TiPtAu2 (P4/mmm)
functional: r²SCAN
calculated density: 16.03 g/cc
average distance from each atom to its closest neighbor: 2.846 Å
a-axis length: 4.076 Å
Au-site bond length averaged over the 12 nearest neighbours: 2.858 Å

NaAuSe₂ (P2₁/c)
functional: r²SCAN
calculated density: 6.48 g/cc
energy relative to competing phases: -36 meV/atom
energy of cohesion: 3.00 eV atom⁻¹

amorphous Ta55Ge40Zn5 oxide
functional: r²SCAN+rVV10
remark: a learned potential made the glass
mass density (ρ): 6.077 g/cc
E-modulus: 67.616 GPa
average number of nearest neighbors per cation: 4.924
mean bond length ⟨d⟩: 1.885 Å
ΔE_form: -2.484 eV atom⁻¹

amorphous Co65Ni20P15
functional: r²SCAN
remark: a learned potential made the glass
mass density (ρ): 8.306 g/cc
average coordination number: 12.12
mean bond length ⟨d⟩: 2.477 Å
ΔE_form: -0.058 eV atom⁻¹

HgPt₂Se₂S₂ (P2/m)
functional: r²SCAN+rVV10
calculated density: 8.53 g/cc
energy relative to competing phases: 54 meV/atom
energy of cohesion: 3.87 eV atom⁻¹

amorphous Sb42Se35Te23
functional: r²SCAN+rVV10
remark: a learned potential made the glass
mass density (ρ): 5.523 g/cc
E-modulus: 20.832 GPa
average coordination number: 2.593
mean bond length ⟨d⟩: 2.756 Å
ΔE_form: -0.110 eV atom⁻¹

Al₂O₃-Lu₂O₃-TiO₂ glass (29.7 mol% Lu₂O₃ and 19.8 mol% TiO₂, balance Al₂O₃)
functional: r²SCAN+rVV10
remark: a learned potential made the glass
mass density (ρ): 5.58 g/cc

Ag₂PdO₂ (Immm)
functional: r²SCAN
calculated density: 8.61 g/cc
energy relative to competing phases: 36 meV/atom